DFT results

CaZrV2O8 in I-4m2 | DFT-r2SCAN | unit cell volume (Z = 2): 301.9 Å³
Cd2HgTe3 in P3m1 | PET-OMat-S+D3(BJ) (machine-learned potential) | cell volume V: 209.3 Å³ | number of formula units Z: 1